Calculated properties

crystal & theory & tuned SR EXX fraction [%] & ⟨r²⟩ − ⟨r⟩² of the Wannier function used for tuning [Å²] \\
\hline
double perovskite Ca2AlNbO6 & an optimally tuned hybrid (PBE-based) & 26.6 & 1.13 \\